Simulation summary

Compound, Symmetry, System, Theory, Result, experiment
HfSiO4, #65, "+2.4% biaxial strain in the (010) plane, other dimensions held", DFT (LDA), computed band gap 1.48 eV, unstrained HfSiO4 (amorphous): band gap = 6.0 eV
KBaCrS4, #11, -, r2SCAN+rVV10, states at the Fermi level per eV per atom of its element (Ba 5d) 0.087; states at the Fermi level per eV per atom of its element (Cr 3d) 1.17; states at the Fermi level per eV per atom of its element (S 3p) 0.28, -
RbNaPtS2, Cmc21, -, DFT-r2SCAN, quadrupole coupling size (Na) 1.68 MHz; highest NQR line (Na) 0.838 MHz, -
C12H18Dy2N2NiO20, #2, -, r2SCAN+U+rVV10, mean Bader charge (N) -1.11 e; mean Bader charge (H) 0.37 e; mean Bader charge (Dy) 2.31 e; mean Bader charge (Ni) 1.31 e; mean Bader charge (C) 1.25 e; mean Bader charge (O) -1.27 e, -
Cs4US5, #79, -, r2SCAN+rVV10, energy above hull 53 meV/atom; cohesive energy 3.91 eV/atom; density 4.32 g/cm³; formation energy with spin-orbit coupling -1.480 eV/atom, -
BaSr2Ge3O9, #2, at 600 K, DFT-r2SCAN, frequency below which heat is carried in 100 nm grains (50%) 42 cm-1; frequency below which heat is carried in 100 nm grains (90%) 295 cm-1, -
Ca4MnN4, #62, -, DFT-HSE06, computed least direct gap 2.01 eV, -
Hf2Pt2Cu2InAl, #115, -, DFT-r2SCAN, states at Fermi level with spin-orbit coupling 0.35 per eV per atom, -
ZrNbAu2Ge4, #99, -, DFT-r2SCAN, field gradient Vzz (Zr) 2.19 ×10²¹ V/m²; field gradient's asymmetry (Zr) 0.00; quadrupole coupling size (Zr) 9.31 MHz; highest NQR line (Zr) 2.79 MHz; field gradient Vzz (Nb) -2.78 ×10²¹ V/m²; field gradient's asymmetry (Nb) 0.00, -
Zr2CrRh, #123, -, DFT-r2SCAN, width of hyperbolic range 0.00 eV; mean interband ε2 from 800 to 2500 nm 54, -
C9H13N5S2, P-1, -, r2SCAN+rVV10, elastic constant (C45) 1.6 GPa; elastic constant (C46) 2.6 GPa; elastic constant (C56) 0.5 GPa, -
SrAu2Zn, #166, -, optPBE-vdW, lowest optical phonon at the zone centre (negative if imaginary) 51.53 cm⁻¹, -